{"formula": "Ga21Rh4", "sg": "Cmce", "xc": "r2SCAN", "energy above hull (E_hull) [meV/atom]": 0.0, "E_coh [eV per atom]": 3.56, "N(EF) [per eV per atom]": 0.23, "unenhanced Sommerfeld coefficient γ [mJ/(mol K²)]": 13.2, "ρ [g/cc]": 7.47}
{"formula": "B2 FeCo", "sg": "Pm-3m", "xc": "r2SCAN", "energy above hull (E_hull) [meV/atom]": 0.0, "E_coh [eV per atom]": 4.91, "N(EF) [per eV per atom]": 0.32, "unenhanced Sommerfeld coefficient γ [mJ/(mol K²)]": 1.50, "ρ [g/cc]": 8.34, "expt.": "density 8.2 g/cm³ (wairauite)"}
{"formula": "ordered W0.25Mo0.75Te0.5Se0.5S", "sg": "P3m1", "xc": "r2SCAN+rVV10", "energy above hull (E_hull) [meV/atom]": 58, "E_coh [eV per atom]": 4.78, "N(EF) [per eV per atom]": 0.06, "unenhanced Sommerfeld coefficient γ [mJ/(mol K²)]": 0.45, "ρ [g/cc]": 6.87, "ΔEf with SOC [eV per atom]": -0.675}
{"formula": "Ac2CeCuS5", "sg": "Cmc2_1", "xc": "r2SCAN", "energy above hull (E_hull) [meV/atom]": 10, "E_coh [eV per atom]": 5.43, "N(EF) [per eV per atom]": 0.19, "unenhanced Sommerfeld coefficient γ [mJ/(mol K²)]": 4.05, "ρ [g/cc]": 6.19, "ΔEf with SOC [eV per atom]": -2.130}
{"formula": "Zr2Ta4Al3C3", "sg": "C2/c", "xc": "r2SCAN", "energy above hull (E_hull) [meV/atom]": 0.0, "E_coh [eV per atom]": 7.10, "N(EF) [per eV per atom]": 0.35, "unenhanced Sommerfeld coefficient γ [mJ/(mol K²)]": 9.8, "ρ [g/cc]": 9.38, "ΔEf with SOC [eV per atom]": -0.705}
{"formula": "Ca3LaZn8", "sg": "R3m", "xc": "r2SCAN", "energy above hull (E_hull) [meV/atom]": 48, "E_coh [eV per atom]": 2.12, "N(EF) [per eV per atom]": 0.49, "unenhanced Sommerfeld coefficient γ [mJ/(mol K²)]": 13.8, "ρ [g/cc]": 5.41}
{"formula": "La5NiAu2", "sg": "Pbam", "xc": "r2SCAN", "energy above hull (E_hull) [meV/atom]": 13, "E_coh [eV per atom]": 4.42, "N(EF) [per eV per atom]": 1.18, "unenhanced Sommerfeld coefficient γ [mJ/(mol K²)]": 22.16, "ρ [g/cc]": 8.10, "ΔEf with SOC [eV per atom]": -0.547}
{"formula": "Ge3La2PPt4", "sg": "P-4m2", "xc": "r2SCAN", "energy above hull (E_hull) [meV/atom]": 45, "E_coh [eV per atom]": 5.61, "N(EF) [per eV per atom]": 0.57, "unenhanced Sommerfeld coefficient γ [mJ/(mol K²)]": 13.3, "ρ [g/cc]": 11.32, "ΔEf with SOC [eV per atom]": -1.031}
{"formula": "Ge7Pt12Sr2", "sg": "P-6", "xc": "r2SCAN", "energy above hull (E_hull) [meV/atom]": 23, "E_coh [eV per atom]": 5.32, "N(EF) [per eV per atom]": 0.37, "unenhanced Sommerfeld coefficient γ [mJ/(mol K²)]": 18.3, "ρ [g/cc]": 13.92, "ΔEf with SOC [eV per atom]": -0.575}
{"formula": "Co2Fe6N", "sg": "I4/mmm", "xc": "r2SCAN", "energy above hull (E_hull) [meV/atom]": 67, "E_coh [eV per atom]": 4.77, "N(EF) [per eV per atom]": 0.42, "unenhanced Sommerfeld coefficient γ [mJ/(mol K²)]": 9.00, "ρ [g/cc]": 7.69}
{"formula": "SiZn8", "sg": "I4/mmm", "xc": "r2SCAN", "energy above hull (E_hull) [meV/atom]": 114, "E_coh [eV per atom]": 1.71, "N(EF) [per eV per atom]": 0.28, "unenhanced Sommerfeld coefficient γ [mJ/(mol K²)]": 5.94, "ρ [g/cc]": 7.03}
{"formula": "Al6Cu3Ni", "sg": "P3m1", "xc": "r2SCAN", "energy above hull (E_hull) [meV/atom]": 12, "E_coh [eV per atom]": 4.12, "N(EF) [per eV per atom]": 0.26, "unenhanced Sommerfeld coefficient γ [mJ/(mol K²)]": 6.0, "ρ [g/cc]": 4.79}